First-principles data

With r2SCAN+rVV10, we obtain for trigonal CaI6Sc2 (P312, No. 149) a magnetic moment of 0.00 μB/formula unit.

With r2SCAN+rVV10, we obtain for trigonal Ti5AlC3H (P3m1, No. 156) a magnetic moment of 0.00 μB/formula unit.

Calculations on Nb6CrAs4 (C2/m) with DFT (PBE) (remark: another spin order may be lower) yield a magnetic moment of 2.23 μB/formula unit.

Calculations on Ruddlesden-Popper Sr2SnO4 (I4/mmm) with B3LYP yield a magnetic moment of 0.00 μB/formula unit.

With HSE06 hybrid DFT, we obtain for tetragonal LaCoO3 (lanthanum cobaltate) (P4/mbm, No. 127) a magnetic moment of 0.00 μB/formula unit.

With r2SCAN+rVV10, we obtain for orthorhombic AsNiTi (Pnma, No. 62) a magnetic moment of 0.00 μB/formula unit.

Calculations on cubic AgGeMnNi (F-43m, No. 216) with DFT (PBEsol) (remark: another spin order may be lower) yield a magnetic moment of 4.04 μB/formula unit.

With r2SCAN meta-GGA, we obtain for tetragonal Cs2O4TiZn (I-4, No. 82) a magnetic moment of 0.00 μB/formula unit.

With r2SCAN meta-GGA, we obtain for KCO2(NO3) (Cm) a magnetic moment of 0.00 μB/formula unit.

Calculations on Mn(C4H4N8)(OH)2·4H2O (P-1) with r2SCAN+rVV10 yield a magnetic moment of 3.00 μB/formula unit.

With r2SCAN meta-GGA, we obtain for Sc5GeS4 (I4/m) a magnetic moment of 0.00 μB/formula unit.

With DFT (PBEsol), we obtain for cubic CdTeZr2 (Fm-3m, No. 225) a magnetic moment of 0.00 μB/formula unit.

Calculations on Cu3SbTe4 (Pmn21) with r2SCAN meta-GGA yield a magnetic moment of 0.00 μB/formula unit.

Calculations on Y4MgCu (F-43m) with r2SCAN meta-GGA yield a magnetic moment of 0.41 μB/formula unit.

With HSE06 hybrid DFT, we obtain for tetragonal Al6CoNi2PtRu2 (I4mm, No. 107) (remark: another spin order may be lower) a magnetic moment of 0.76 μB/formula unit.

Calculations on fluorite cadmium difluoride (Fm-3m, No. 225) with r2SCAN+rVV10 yield a magnetic moment of 0.00 μB/formula unit.

Calculations on Fe3GaC (Pm-3m) with DFT (PBEsol) (remark: other calculations of this phase find no net moment) yield a magnetic moment of 3.07 μB/formula unit.

Calculations on orthorhombic AsPtRb2 (Cmcm, No. 63) with r2SCAN+rVV10 yield a magnetic moment of 0.51 μB/formula unit.

With HSE06 hybrid DFT, we obtain for rhombohedral Ni4Pt3 (R3, No. 146) a magnetic moment of 4.93 μB/formula unit.

With r2SCAN meta-GGA, we obtain for tetragonal Cr3GaN (P-4m2, No. 115) a magnetic moment of 0.00 μB/formula unit.

With r2SCAN+rVV10, we obtain for orthorhombic BiIrO6Sc (P2_12_12_1, No. 19) a magnetic moment of 0.00 μB/formula unit.

With r2SCAN meta-GGA, we obtain for cubic Ca2LiSi (Fm-3m, No. 225) a magnetic moment of 0.00 μB/formula unit.

Calculations on orthorhombic Fe2MgO9Sb2 (Pnma, No. 62) with r2SCAN+U yield a magnetic moment of 0.00 μB/formula unit.

Calculations on trigonal Al3Co4Ni2 (P-3m1, No. 164) with r2SCAN+rVV10 (remark: another spin order may be lower) yield a magnetic moment of 6.58 μB/formula unit.